Computed values

At the r²SCAN+rVV10 level, nevskite (BiSe) (P-3m1, #164) shows a bulk/shear modulus ratio of 1.93, a P-wave velocity V_P of 2.76 km/s, a shear wave velocity of 1.53 km/s, a mean sound speed of 1.70 km/s, a Debye characteristic temperature of 163 K and a κ_min of 0.33 W/m-K.
At the r²SCAN+rVV10 shifted to the HSE06 gap level, orthorhombic K2AgNbS4 (Fddd, #70) shows an optical absorption edge at 1 μm⁻¹ (direct transitions only) of 3.13 eV, a calculated optical absorption onset relative to E_g of 0.06 eV, an optical absorption edge at 10 μm⁻¹ (direct transitions only) of 3.54 eV, an α at 589 nm (direct transitions only) of 0.00 per μm and an ideal PCE at 0.5 μm absorber thickness (direct transitions only) of 3.3 %.
According to r²SCAN, tetragonal ZrRh5In2 (I4/mmm, #139) has an avg. Bader vol. (Zr) of 12.2 Å^3, an avg. Bader vol. (Rh) of 17.1 Å^3 and an avg. Bader vol. (In) of 14.6 Å^3.
At the HSE06 level, monoclinic BaCrTeO6 (C2, #5) shows a calculated energy band gap of 2.89 eV.
According to PBEsol+D3(BJ), monoclinic Mg7CuSi4 (Pm, #6) (distant pair) (remark: doubtful: it includes the strain energy of another functional's geometry) has a binding energy E_b of the defect pair (negative for attraction) of -0.084 eV.
At the PBEsol level, Cu2Au2Ag (C2/c) shows a volume per atom of 14.8 Å3/atom.
At the r²SCAN+rVV10 level, tetragonal Ca8As5S (I-4, #82) shows an elastic modulus c11 of 105 GPa, an elastic modulus c12 of 24.6 GPa, an elastic modulus c13 of 23.6 GPa, an elastic modulus c33 of 99.5 GPa, an elastic modulus c44 of 21.7 GPa and an elastic modulus c66 of 25.6 GPa.
According to r²SCAN, HfFe (Pm-3m) has a heat of formation of -0.13 eV atom⁻¹.
At the r²SCAN level, the (102) surface of NiSi3P4 (I-42m) (ending in NiSi3P4 over NiSi3P4) shows a displacement of surface nickel atoms away from the middle of the slab of -0.64 Å.
According to r²SCAN, Si3C2Ge (I-4m2) (-1.5% biaxial strain in the (100) plane) has a density of electronic states g(E) within roughly 0.2 eV on either side of the Fermi level of 0.141 states/eV per atom, a direction-averaged Drude plasma frequency of 3.531 eV, a (ρλ)_avg over directions of 30.56 10⁻¹⁶ Ω m², a strain energy of 3.543 meV per atom and a ⟨σ_∥⟩ (tension positive) of -3.454 GPa.
At the r²SCAN level, Zr2Ti2Co (C2/m) shows an optical absorption per unit volume of a small spherical particle in water between 400 and 700 nm of 13 μm²/μm³ and an optical absorption per unit volume of a small spherical particle in water between 700 and 1350 nm of 4.1 μm²/μm³.
At the HSE06 level, CaInAl (P-62m) (remark: doubtful: it includes the strain energy of another functional's geometry) shows a heat of formation of -0.31 eV atom⁻¹.